Calculated properties

[DFT-r2SCAN] CsCaSbBr₆ (P312): cell volume V (9 atoms) = 383.7 Å³
[AM05] WPt₃Zn₂ (P4/mmm): conventional cell volume (6 atoms) = 85.94 Å³, volume per atom = 14.32 Å³
[SevenNet-l3i5 (machine-learned potential)] SrCa2Ni9 (R-3m): unit cell volume (hexagonal axes) = 535.3 Å³, number of formula units Z = 3, volume per atom = 14.87 Å³
[rVV10] CdThBr₆ (C2/m): unit cell volume (Z = 2) = 540.2 Å³